First-principles data

- Tl₂LaCeSe₄ (P2/m, no. 10): r²SCAN+rVV10 field gradient Vzz (La) 3.72 ×10²¹ V/m², field gradient's asymmetry (La) 0.11, quadrupole coupling size (La) 18.5 MHz, highest NQR line (La) 3.97 MHz
- Bi₂CdZrO₆ (R3, no. 146): r2SCAN meta-GGA field gradient Vzz (Cd) 7.96 ×10²¹ V/m², field gradient's asymmetry (Cd) 0.00, field gradient Vzz (Zr) 7.34 ×10²¹ V/m², field gradient's asymmetry (Zr) 0.00, quadrupole coupling size (Zr) 31.2 MHz, highest NQR line (Zr) 9.37 MHz
- IrIn6Ge2 (P-62m): r2SCAN meta-GGA field gradient Vzz (Ge) 3.58 ×10²¹ V/m², field gradient's asymmetry (Ge) 0.00, quadrupole coupling size (Ge) 17.0 MHz, highest NQR line (Ge) 2.83 MHz
- C₈H₂₄AsInSi₂ (P1̄, no. 2): r²SCAN+rVV10 field gradient Vzz (In) -27.8 ×10²¹ V/m², field gradient's asymmetry (In) 0.80, quadrupole coupling size (In) 520 MHz, highest NQR line (In) 81.9 MHz, field gradient Vzz (As) 5.19 ×10²¹ V/m², field gradient's asymmetry (As) 0.97